We ran HSE06 with spin–orbit coupling on n-type conduction in tetragonal MgKP (P4/nmm, No. 129) and found that its maximum power factor divided by relaxation time at room temperature is 2.1 ×10¹⁰ W/(m K² s), its maximum power factor divided by relaxation time at 600 K is 13 ×10¹⁰ W/(m K² s) and its maximum power factor divided by relaxation time at 900 K is 35 ×10¹⁰ W/(m K² s).
We ran HSE06 with spin–orbit coupling on free holes in rhombohedral Na3RhN6O12 (R-3m, No. 166) and found that its maximum power factor divided by relaxation time at room temperature is 23 ×10¹⁰ W/(m K² s), its maximum power factor divided by relaxation time at 600 K is 29 ×10¹⁰ W/(m K² s) and its maximum power factor divided by relaxation time at 900 K is 30 ×10¹⁰ W/(m K² s).
When free holes in orthorhombic AuLaBaTe3 (Cmcm, No. 63) is calculated with r2SCAN with spin–orbit coupling (remark: The undoped crystal's own electrons and holes change the coefficient by 10 μV/K or more up to 10¹⁸ per cm³ at 900 K, and the second set's often at heavier doping and lower temperature too. Those values hang on the gap, and on giving electrons and holes the same relaxation time. r2SCAN usually makes a gap too narrow. HSE06 gives these bands a gap of 1.17 eV), the maximum PF/τ at room temperature with a Seebeck coefficient of at least 100 μV/K in magnitude is 3.2 ×10¹⁰ W/(m K² s).
When n-type conduction in orthorhombic Rb2TeSe2 (Cmc21, No. 36) is calculated with r2SCAN with spin–orbit coupling (remark: The undoped crystal's own electrons and holes change the coefficient by 10 μV/K or more up to 10¹⁸ per cm³ at 900 K, and the second set's often at heavier doping and lower temperature too. Those values hang on the gap, and on giving electrons and holes the same relaxation time. r2SCAN usually makes a gap too narrow. HSE06 gives these bands a gap of 1.41 eV), the maximum power factor divided by relaxation time at room temperature is 9.9 ×10¹⁰ W/(m K² s), the maximum power factor divided by relaxation time at 600 K is 20 ×10¹⁰ W/(m K² s) and the maximum power factor divided by relaxation time at 900 K is 30 ×10¹⁰ W/(m K² s).
When n-type conduction in monoclinic GeS (P21/m, No. 11) is calculated with r2SCAN with spin–orbit coupling (remark: The undoped crystal's own electrons and holes change the coefficient by 10 μV/K or more up to 10¹⁹ per cm³ at 600 K and up to 10¹⁹ at 900 K, and the second set's often at heavier doping and lower temperature too. Those values hang on the gap, and on giving electrons and holes the same relaxation time. r2SCAN usually makes a gap too narrow. HSE06 gives these bands a gap of 0.47 eV), the maximum PF/τ at 600 K with a Seebeck coefficient of at least 100 μV/K in magnitude is 7.7 ×10¹⁰ W/(m K² s) and the maximum PF/τ at 900 K with a Seebeck coefficient of at least 100 μV/K in magnitude is 17 ×10¹⁰ W/(m K² s).
When free holes in cubic ZrOS is calculated with HSE06 with spin–orbit coupling, the maximum power factor divided by relaxation time at room temperature is 8.6 ×10¹⁰ W/(m K² s), the maximum power factor divided by relaxation time at 600 K is 27 ×10¹⁰ W/(m K² s) and the maximum power factor divided by relaxation time at 900 K is 44 ×10¹⁰ W/(m K² s).
When free holes in rhombohedral WY6O12 (R-3, No. 148) is calculated with HSE06 with spin–orbit coupling, the maximum power factor divided by relaxation time at room temperature is 19 ×10¹⁰ W/(m K² s), the maximum power factor divided by relaxation time at 600 K is 22 ×10¹⁰ W/(m K² s) and the maximum power factor divided by relaxation time at 900 K is 21 ×10¹⁰ W/(m K² s).
We ran r2SCAN with spin–orbit coupling on holes in Sr3Al2N4 (Pnna) and found that its maximum power factor divided by relaxation time at room temperature is 11 ×10¹⁰ W/(m K² s), its maximum power factor divided by relaxation time at 600 K is 14 ×10¹⁰ W/(m K² s) and its maximum power factor divided by relaxation time at 900 K is 13 ×10¹⁰ W/(m K² s).
When n-type conduction in yavapaiite-type BaGeP2O8 (C2/m, No. 12) is calculated with HSE06 with spin–orbit coupling, the maximum PF/τ at room temperature with a Seebeck coefficient of at least 100 μV/K in magnitude is 3.3 ×10¹⁰ W/(m K² s) and the maximum PF/τ at 600 K with a Seebeck coefficient of at least 100 μV/K in magnitude is 18 ×10¹⁰ W/(m K² s).
When free holes in rhombohedral Bi6SeO12 (R-3, No. 148) is calculated with r2SCAN with spin–orbit coupling, the maximum power factor divided by relaxation time at room temperature is 16 ×10¹⁰ W/(m K² s), the maximum power factor divided by relaxation time at 600 K is 28 ×10¹⁰ W/(m K² s) and the maximum power factor divided by relaxation time at 900 K is 32 ×10¹⁰ W/(m K² s).
We ran HSE06 with spin–orbit coupling on free holes in trigonal HfYSbO6 (P-31c, No. 163) (remark: The holes are so heavy that they may hop rather than move in bands, which the calculation assumes) and found that its maximum power factor divided by relaxation time at room temperature is 26 ×10¹⁰ W/(m K² s), its maximum power factor divided by relaxation time at 600 K is 30 ×10¹⁰ W/(m K² s) and its maximum power factor divided by relaxation time at 900 K is 29 ×10¹⁰ W/(m K² s).
We ran HSE06 with spin–orbit coupling on n-type conduction in rhombohedral Al6Ge5 (R-3c, No. 167) and found that its maximum power factor divided by relaxation time at room temperature is 34 ×10¹⁰ W/(m K² s), its maximum power factor divided by relaxation time at 600 K is 78 ×10¹⁰ W/(m K² s) and its maximum power factor divided by relaxation time at 900 K is 110 ×10¹⁰ W/(m K² s).